Computed values

B1 SrSe, -0.8% uniaxial strain along [110] / PBE0@PBE / calculated band-gap energy: 3.7 eV [experimental value: unstrained SrSe (NaCl type, Fm-3m): optical gap = 3.73 eV (300 K, absorption edge)]
rhombohedral ordered In1.5Ga0.5O3 in R3, #146 / GW (G0W0@PBEsol) / calculated band-gap energy: 2.2 eV
Tl2UTcO6 in Fm-3m / r²SCAN / calculated band-gap energy: 0.5 eV
tetragonal LaZnSbO in P4/nmm, #129 / HSE / calculated band-gap energy: 0.6 eV
tetragonal Cu4SiS4 in I-42m, #121 / HSE / calculated band-gap energy: 2.1 eV
orthorhombic Al2SiO4F2 in Fdd2, #43 / r²SCAN / calculated band-gap energy: 6.9 eV
half-Heusler LiMgSb in F-43m, #216 / HSE / calculated band-gap energy: 1.7 eV
orthorhombic FeCoSi in Pnma, #62, no spin / r²SCAN / calculated band-gap energy: 0.0 eV
(10-10)-oriented NiAs-type NiSe surface, 6.3 Å film / LDA / calculated band-gap energy: 0.0 eV
orthorhombic Cs2S3 in Cmc2_1, #36 / GW (G0W0@r2SCAN) / calculated band-gap energy: 3.4 eV
triclinic Na3AgCu2O6 in P-1, #2 / HSE / calculated band-gap energy: 2.4 eV
trirutile LiNiFeF6 in P4_2nm, #102 / r²SCAN / calculated band-gap energy: 1.6 eV
trigonal RbLuF4 in P-3m1, #164 / HSE / calculated band-gap energy: 8.8 eV
rhombohedral ordered In0.5Sc0.5N in R3m, #160, on the lattice of InAlN2 / GGA-PBE / calculated band-gap energy: 1.7 eV
Al2NP in R3m, -2.4% biaxial strain in the (0001) plane / HSEsol (remark: doubtful: the step to a band edge, which was taken from another method's bands, may not hold here) / calculated band-gap energy: 0.0 eV
orthorhombic In3P2SCl in Pmn2_1, #31 / HSE / calculated band-gap energy: 1.8 eV
WSSe, 2D slab / HSEsol / calculated band-gap energy: 2.1 eV
rhombohedral LiYSe2 in R-3m, #166 / HSE / calculated band-gap energy: 2.4 eV
HgZnS2 in P3m1, +1.6% biaxial strain in the (0001) plane, other dimensions held / PBE0@PBE / calculated band-gap energy: 1.9 eV
triclinic NaPO3 in P-1, #2 / r2SCAN0 / calculated band-gap energy: 8.5 eV
hexagonal Tm3NiGe4 in P-62c, #190 / GGA-PBE (remark: 4f levels left out) / calculated band-gap energy: 0.0 eV
AlBPSb in P3m1, +2.4% uniaxial strain along [0001], other dimensions held / PBE0 / calculated band-gap energy: 1.9 eV
anti-CdCl2-type Cs2O in R-3m, #166 / HSE / calculated band-gap energy: 2.3 eV [experimental value: band gap = 2.0 eV (approximate)]
(110)-oriented GaP surface, 15.6 Å film / GGA-PBEsol / calculated band-gap energy: 1.0 eV [experimental value: GaP (F-43m): band gap = 2.24 eV (p-type)]
SrCaSn2O6 in Fm-3m / GGA-PBEsol / calculated band-gap energy: 1.5 eV
cristobalite-type BAsO4, +1.5% biaxial strain in the (001) plane, other dimensions held / HSE / calculated band-gap energy: 6.7 eV
orthorhombic CsGeIBr2 in Amm2, #38 / HSE / calculated band-gap energy: 1.1 eV
β-ZnC2O4 / r2SCAN+rVV10 / calculated band-gap energy: 3.7 eV
LiGaCl4 in P21/c / r2SCAN+rVV10 / calculated band-gap energy: 5.1 eV
Na3Y(BO3)2 in P21/c / GW (G0W0@r2SCAN) / calculated band-gap energy: 6.7 eV
PbFCl-type CaBrF in P4/nmm, #129 / G0W0 with spin-orbit coupling / calculated band-gap energy: 8.0 eV
rhombohedral Ba2NbSbO6 in R3, #146 / r²SCAN / calculated band-gap energy: 2.5 eV